{"formula": "AlZr2Ti2TaN6", "sg": "#12", "xc": "DFT (r2SCAN)", "magnetic moment [μ_B/atom]": 0.00}
{"formula": "Zr2NbPt9", "sg": "#123", "xc": "DFT (r2SCAN)", "magnetic moment [μ_B/atom]": 0.03}
{"formula": "Hf2FeNi", "sg": "#123", "xc": "DFT (r2SCAN)", "magnetic moment [μ_B/atom]": 0.24}
{"formula": "Co3PtNi2", "sg": "#156", "xc": "LAK", "magnetic moment [μ_B/atom]": 1.23}
{"formula": "MgTiN2", "sg": "#166", "xc": "hybrid DFT (HSE06)", "magnetic moment [μ_B/atom]": 0.00}
{"formula": "Y6SiS4", "sg": "#63", "xc": "DFT (r2SCAN)", "magnetic moment [μ_B/atom]": 0.07}
{"formula": "Sc2NbAlC2", "sg": "#194", "xc": "revTPSS", "magnetic moment [μ_B/atom]": 0.00}
{"formula": "Ti3VO8", "sg": "#21", "case": "-0.75% (100) biaxial strain", "xc": "DFT (PBEsol)", "magnetic moment [μ_B/atom]": 0.08}
{"formula": "LaPdCuSi2", "sg": "#119", "xc": "DFT (r2SCAN)", "magnetic moment [μ_B/atom]": 0.00}
{"formula": "HfTiZnGa", "sg": "#119", "xc": "DFT (r2SCAN)", "magnetic moment [μ_B/atom]": 0.00}
{"formula": "Ni2In-type MnNiGe", "xc": "DFT (r2SCAN)", "magnetic moment [μ_B/atom]": 0.00}
{"formula": "Ba5Cr3O12F", "sg": "#173", "xc": "r2SCAN+U", "magnetic moment [μ_B/atom]": 0.14}